Ba<sub>2</sub>ZnSeO<sub>6</sub> (Fm-3m, No. 225)
functional: PBEsol
cell volume: 503.7 Å³
number of atoms in the cell: 40

TiAs (titanium arsenide) (P6<sub>3</sub>/mmc, No. 194)
functional: PBEsol
volume of the conventional unit cell (Z = 4): 134.5 Å³
volume per atom: 16.82 Å³

yttrium tin carbide Y<sub>2</sub>SnC (P6<sub>3</sub>/mmc, No. 194)
functional: PET-OMat-S (machine-learned potential)
unit cell volume: 180.7 Å³
number of atoms in the cell: 8

ordered Hf<sub>0.5</sub>Ti<sub>0.5</sub>CuGe (I4mm, No. 107)
functional: PBEsol
conventional cell volume (12 atoms): 179.1 Å³